Simulation summary

r2SCAN+D3 gives monoclinic OsC₂O₂I₂ [C2/c, No. 15] a total magnetic moment of 0.00 μB per formula unit.

HSE gives UPtGa [P-62m] (remark: other calculations of this phase find no net moment) a magnetic moment per formula unit of 2.17 μB.

GGA-PBEsol gives trigonal NiMgKO₆I [P312, No. 149] a total spin moment of 2.0 μB per formula unit.

HSE06+D3 predicts that Ga12PoS11 [P31m] has a magnetic moment of 0.00 μB per formula unit.

r²SCAN predicts that cubic intermetallic Zr₃NbNi₂ [Fd3̄m, No. 227] has a magnetic moment of 0.00 μB per formula unit.

GAM gives RhCo4Pt3 [C2/m] a net magnetic moment of 9.67 μB/formula unit.

r²SCAN gives LiLa2VO6 [P21/c] a magnetic moment of 0.00 μB per formula unit.

GGA-PBEsol predicts that hexagonal intermetallic MnPd₅ [P6̄2m, No. 189] (remark: not the ground state) has a net moment of 4.99 μB/formula unit.